Computed values

Formula, Symmetry, System, Functional, Remark, Highest optical phonon frequency at Γ [cm⁻¹]
TaTi2Ru3, P4/mmm, -, DFT (PBEsol), without LO-TO splitting, 313
monoclinic cobalt(II) iodate (Co(IO3)2), P21, -, r2SCAN meta-GGA, without LO-TO splitting, 790
monoclinic K2Ga2GeO6, C2/m, at 9 GPa, DFT (PBEsol), without LO-TO splitting, 625
NaAg3Cl4, I-42m, -, r2SCAN+rVV10, has imaginary modes; without LO-TO splitting, 231